Computed values

[r2SCAN+D3(BJ)] cubic perovskite LiTaO₃: conventional cell volume (Z = 1) = 60.35 Å³
[PBE+D3(BJ)] Pt5S2Se8 (C2/m): conventional cell volume (30 atoms) = 581.0 Å³
[r2SCAN+rVV10] ZnRh2SiS6 (P21/c): conventional cell volume (Z = 4) = 725.2 Å³
[DFT-PBEsol] ZrTiGeSi₃ (C2, No. 5): conventional cell volume = 185.6 Å³, number of formula units Z = 2